MgMn₂V₂O₈ (space group No. 38); r2SCAN+U; Cv (T = 50 K): 38 J/(mol K); Cv (T = 100 K): 105 J/(mol K); Cv (T = 200 K): 196 J/(mol K); Cv (T = 298 K): 242 J/(mol K); Cv (T = 600 K): 296 J/(mol K); Cv (T = 1000 K): 313 J/(mol K)
PdAl2 (space group Fm-3m); r²SCAN; Cv (T = 50 K): 14.1 J/(mol K); Cv (T = 100 K): 38.4 J/(mol K); Cv (T = 200 K): 61.5 J/(mol K); Cv (T = 298 K): 68.4 J/(mol K); Cv (T = 600 K): 73.2 J/(mol K); Cv (T = 1000 K): 74.1 J/(mol K)
CaTe₂O₅ (space group No. 60); r²SCAN; Cv (T = 50 K): 41.6 J/(mol K); Cv (T = 100 K): 83.2 J/(mol K); Cv (T = 200 K): 132.0 J/(mol K); Cv (T = 298 K): 157.6 J/(mol K); Cv (T = 600 K): 185.6 J/(mol K); Cv (T = 1000 K): 194.4 J/(mol K)
MnTeO₃ (space group No. 62); r2SCAN+U; Cv (T = 50 K): 20.0 J/(mol K); Cv (T = 100 K): 50.0 J/(mol K); Cv (T = 200 K): 85.0 J/(mol K); Cv (T = 298 K): 101.5 J/(mol K); Cv (T = 600 K): 117.5 J/(mol K); Cv (T = 1000 K): 122.0 J/(mol K)
ZnTeO₄ (space group No. 15); r²SCAN; Cv (T = 50 K): 19.2 J/(mol K); Cv (T = 100 K): 45.6 J/(mol K); Cv (T = 200 K): 86.4 J/(mol K); Cv (T = 298 K): 110.4 J/(mol K); Cv (T = 600 K): 136.8 J/(mol K); Cv (T = 1000 K): 144.6 J/(mol K)
BaLa₂WO₇ (space group No. 14); r²SCAN; Cv (T = 50 K): 51 J/(mol K); Cv (T = 100 K): 111 J/(mol K); Cv (T = 200 K): 186 J/(mol K); Cv (T = 298 K): 223 J/(mol K); Cv (T = 600 K): 258 J/(mol K); Cv (T = 1000 K): 268 J/(mol K)
triclinic perovskite BiNiO₃; r2SCAN+U; Cv (T = 50 K): 18.0 J/(mol K); Cv (T = 100 K): 44.0 J/(mol K); Cv (T = 200 K): 83.0 J/(mol K); Cv (T = 298 K): 101.5 J/(mol K); Cv (T = 600 K): 118.0 J/(mol K); Cv (T = 1000 K): 122.0 J/(mol K)
Rb₂Ge₂S₅ (space group No. 15); r2SCAN+rVV10; Cv (T = 50 K): 81.9 J/(mol K); Cv (T = 100 K): 135.9 J/(mol K); Cv (T = 200 K): 185.4 J/(mol K); Cv (T = 298 K): 203.4 J/(mol K); Cv (T = 600 K): 218.7 J/(mol K); Cv (T = 1000 K): 222.3 J/(mol K)
BaNi₃V₂O₈(OH)₂ (space group No. 166); r2SCAN+U; Cv (T = 50 K): 58 J/(mol K); Cv (T = 100 K): 137 J/(mol K); Cv (T = 200 K): 247 J/(mol K); Cv (T = 298 K): 310 J/(mol K); Cv (T = 600 K): 389 J/(mol K); Cv (T = 1000 K): 418 J/(mol K)
YbCuAl2 (space group R-3m); r²SCAN; Cv (T = 50 K): 29.2 J/(mol K); Cv (T = 100 K): 59.6 J/(mol K); Cv (T = 200 K): 84.8 J/(mol K); Cv (T = 298 K): 92.4 J/(mol K); Cv (T = 600 K): 98.0 J/(mol K); Cv (T = 1000 K): 99.2 J/(mol K)
Ti₂Pt₂InSb (space group No. 122); r²SCAN; Cv (T = 50 K): 41.4 J/(mol K); Cv (T = 100 K): 94.8 J/(mol K); Cv (T = 200 K): 131.4 J/(mol K); Cv (T = 298 K): 141.0 J/(mol K); Cv (T = 600 K): 147.6 J/(mol K); Cv (T = 1000 K): 148.8 J/(mol K)
CuAuF₅ (space group No. 15); r2SCAN+rVV10; Cv (T = 50 K): 37.1 J/(mol K); Cv (T = 100 K): 75.6 J/(mol K); Cv (T = 200 K): 122.5 J/(mol K); Cv (T = 298 K): 144.9 J/(mol K); Cv (T = 600 K): 165.9 J/(mol K); Cv (T = 1000 K): 171.5 J/(mol K)
Cu₂GaAlS₄ (space group No. 82); r²SCAN; Cv (T = 50 K): 44.8 J/(mol K); Cv (T = 100 K): 96.0 J/(mol K); Cv (T = 200 K): 153.6 J/(mol K); Cv (T = 298 K): 176.0 J/(mol K); Cv (T = 600 K): 192.8 J/(mol K); Cv (T = 1000 K): 196.8 J/(mol K)
Ba₃AlAs₃ (space group No. 64); r2SCAN+rVV10; Cv (T = 50 K): 82.6 J/(mol K); Cv (T = 100 K): 130.9 J/(mol K); Cv (T = 200 K): 159.6 J/(mol K); Cv (T = 298 K): 167.3 J/(mol K); Cv (T = 600 K): 172.9 J/(mol K); Cv (T = 1000 K): 173.6 J/(mol K)
Zn₃(BO₃)(PO₄) (space group No. 8); r²SCAN; Cv (T = 50 K): 34 J/(mol K); Cv (T = 100 K): 89 J/(mol K); Cv (T = 200 K): 160 J/(mol K); Cv (T = 298 K): 202 J/(mol K); Cv (T = 600 K): 260 J/(mol K); Cv (T = 1000 K): 283 J/(mol K)
LaCrO₄ (space group No. 141); r2SCAN+U; Cv (T = 50 K): 23.4 J/(mol K); Cv (T = 100 K): 58.2 J/(mol K); Cv (T = 200 K): 95.4 J/(mol K); Cv (T = 298 K): 114.6 J/(mol K); Cv (T = 600 K): 137.4 J/(mol K); Cv (T = 1000 K): 144.6 J/(mol K)